Computed values

Formula	Symmetry	Functional	Result
monoclinic ordered GaP₀.₂₅As₀.₅Sb₀.₂₅	Pm, no. 6	PET-MAD-S 1.6 (machine-learned potential)	unit cell volume (8 atoms) 188.2 Å³; volume per atom 23.53 Å³
orthorhombic NbW	Cmmm, no. 65	r2SCAN	unit cell volume (Z = 2) 67.00 Å³
rhombohedral CsBaF₃	R3c, no. 161	r²SCAN+rVV10	unit cell volume (hexagonal axes, 30 atoms) 724.5 Å³; volume per atom 24.15 Å³
rhombohedral ordered In₀.₅Ga₂.₅BAs₄	R3m, no. 160	r2SCAN	unit cell volume (hexagonal axes, 48 atoms) 1016 Å³
monoclinic Ru₂VO₇	Cc, no. 9	r²SCAN+rVV10	unit cell volume (40 atoms) 414.0 Å³
Au3Pd2In	P-6m2	PET-OMat-S (machine-learned potential)	unit cell volume 106.8 Å³; number of atoms in the cell 6
orthorhombic Zr₃Zn₃Ga₂	Cmcm, no. 63	r2SCAN	unit cell volume 564.8 Å³; number of atoms in the cell 32
monoclinic Li₂MoO₄	P2₁, no. 4	PBE	unit cell volume (Z = 2) 269.5 Å³
L12 FePd₃	-	HSE06	unit cell volume 57.97 Å³; number of formula units Z 1
monoclinic La₄RuIrAg₂	Pm, no. 6	PET-OMat-S (machine-learned potential)	unit cell volume 215.6 Å³; number of atoms in the cell 8
hexagonal Ba₂Na₂CS	P6̄m2, no. 187	PET-MAD-S 1.6 (machine-learned potential)	unit cell volume 151.1 Å³; number of atoms in the cell 6
NiNb2O6	P42/mnm	HSE06	unit cell volume 202.1 Å³; number of atoms in the cell 18
tetragonal HfZr₂TiO₈	I4̄, no. 82	PET-OMat-S (machine-learned potential)	unit cell volume 269.6 Å³; number of formula units Z 2
TiAl6	C2/m	BEEF-vdW	unit cell volume 230.1 Å³; number of atoms in the cell 14; volume per atom 16.44 Å³
hexagonal In₂Sn	P6₃/mmc, no. 194	MACE-MPA-0 (machine-learned potential)	unit cell volume 164.8 Å³; number of formula units Z 2; volume per atom 27.46 Å³
cubic LiPd₂Sb	Fm3̄m, no. 225	r2SCAN	unit cell volume (Z = 4) 253.3 Å³; volume per atom 15.83 Å³
monoclinic AgAlS₂O₈	C2/m, no. 12	MACE-MPA-0 (machine-learned potential)	unit cell volume 322.6 Å³; number of atoms in the cell 24
NaWB3O8	P1	r2SCAN	unit cell volume (Z = 1) 166.7 Å³
tetragonal Ga₃PAs₂	I4̄m2, no. 119	PBEsol	unit cell volume 261.3 Å³; number of atoms in the cell 12; volume per atom 21.77 Å³
Tm2PdPtAs2	P-4m2	PBEsol	unit cell volume 125.0 Å³; number of atoms in the cell 6
rhombohedral Cd₄SnS₃Te₂	R3m, no. 160	PET-OMat-S (machine-learned potential)	unit cell volume (hexagonal axes) 741.8 Å³; number of formula units Z 3
stannite Cu₂ZnGeSe₄	-	HSE06	unit cell volume 353.7 Å³; number of formula units Z 2
Suzuki-type Li6MgCl8	Fm-3m	MACE-MPA-0 (machine-learned potential)	unit cell volume (60 atoms) 1120 Å³; volume per atom 18.67 Å³
Gd3Ir7B2	R-3m	r2SCAN	unit cell volume (hexagonal axes) 570.2 Å³; number of formula units Z 3